r2SCAN gives CuAu-ordered InGaP2 a volume of the unit cell of 91.52 Å³, a number of formula units Z of 1 and a volume per atom of 22.88 Å³.

PBEsol gives cubic GaN a volume of the unit cell (8 atoms) of 91.02 Å³.

HSE06 predicts that monoclinic Rb2KInI4 (P2/m) has a conventional cell volume of 384.9 Å³ and a number of formula units Z of 1.

CHGNet 0.3.0 (machine-learned potential) gives tetragonal BiNbO4 (I41/a) a unit cell volume of 330.3 Å³ and a number of atoms in the cell of 24.

AM05 predicts that monoclinic Ag2In2GeSe6 (Cc) has a conventional cell volume of 1158 Å³ and a number of atoms in the cell of 44.

r2SCAN predicts that rhombohedral ZrV2H3 (R-3m) has a unit cell volume (hexagonal axes, 36 atoms) of 341.3 Å³.

r2SCAN gives orthorhombic EuZrSe3 (Pnma) a unit cell volume of 506.8 Å³ and a number of formula units Z of 4.

r2SCAN gives orthorhombic ScCuSnS3 (Cmc21) a unit-cell volume of 489.5 Å³ and a number of formula units Z of 4.

r2SCAN predicts that tetragonal CaCu4Al8 (I4/mmm) has a unit cell volume of 392.4 Å³ and a number of atoms in the cell of 26.

r²SCAN+U predicts that triclinic CaFeO3 (P-1) has a unit-cell volume of 119.6 Å³ and a number of atoms in the cell of 10.

r²SCAN+rVV10 predicts that tetragonal TlAgCd2Se4 (I-4) has a cell volume V (16 atoms) of 456.8 Å³.

PBEsol gives orthorhombic CuSO4 (Pmn21) a cell volume V (Z = 2) of 131.9 Å³.

PET-MAD-S 1.6 (machine-learned potential) gives rock-salt TiN (Fm-3m) a unit cell volume of 76.33 Å³ and a number of formula units Z of 4.

LDA gives trigonal InAlAsP (P3m1) a unit cell volume of 94.31 Å³ and a number of atoms in the cell of 4.

r²SCAN+rVV10 predicts that simple cubic Bi has a volume of the conventional unit cell (1 atom) of 34.03 Å³.

r2SCAN gives tetragonal AgCu2O4 (I41/a) a volume of the unit cell (28 atoms) of 298.8 Å³.

r2SCAN gives orthorhombic Ag4Al3 (Immm) a volume of the conventional unit cell (Z = 2) of 228.9 Å³.

r2SCAN gives tetragonal Zr4GaC (P4/mcc) a unit-cell volume of 212.5 Å³ and a number of formula units Z of 2.

r²SCAN+U predicts that monoclinic MnCrF5 (C2/c) has a conventional cell volume (28 atoms) of 362.0 Å³.

r²SCAN+rVV10 gives orthorhombic C5H6O3 (P212121) a conventional cell volume of 481.6 Å³, a number of atoms in the cell of 56 and a volume per atom of 8.600 Å³.

r2SCAN gives trigonal AlGe2N3 (P3m1) a volume of the unit cell (6 atoms) of 76.74 Å³.

r²SCAN+SOC gives orthorhombic Cd3S2Se (Cmc21) a unit-cell volume (Z = 4) of 635.4 Å³.

AM05 gives rhombohedral LiScSe2 (R-3m) a volume of the unit cell (hexagonal axes, Z = 3) of 242.8 Å³.

WC predicts that monoclinic ordered Hf0.5Zr0.5Si (P21/m) has a unit-cell volume of 136.8 Å³ and a number of atoms in the cell of 8.